Calculated properties

## Au₃MnPd₁₂ [P4/mmm]
r²SCAN results
net magnetic moment: 0.45 μB/atom

## Co₃FeNi₃Pd [P4mm]
HSE06 results
net magnetic moment: 1.49 μB/atom

## CrCu₃ [Pm3̄m]
HSE06 results
net magnetic moment: 0.00 μB/atom

## Br₆Na₂Ru [Fm3̄m]
PBEsol+SOC results
net magnetic moment: 0.22 μB/atom